CrZr2S4 (C2/m, #12)
functional: r²SCAN
DOS at E_F: 0.28 per eV per atom

Hf4Zr3 (P63/m)
functional: r²SCAN
volume-normalized absorption cross section of a small nanosphere in water (400–700 nm): 11 μm²/μm³
volume-normalized absorption cross section of a small nanosphere in water (700–1350 nm): 4.1 μm²/μm³

NiSnSe (P2_13, #198)
functional: r²SCAN
shear modulus: 54.7 GPa
elastic modulus (E): 138 GPa
Poisson ratio (ν): 0.27
density ρ: 7.65 g cm⁻³
bulk modulus of elasticity: 98.2 GPa
elastic anisotropy index Aᵁ: 0.13

TaMnB4 (P6/mmm, #191)
functional: r²SCAN
stiffness coefficient c11: 609 GPa
stiffness coefficient c12: 106 GPa
stiffness coefficient c13: 101 GPa
stiffness coefficient c33: 208 GPa
stiffness coefficient c44: 142 GPa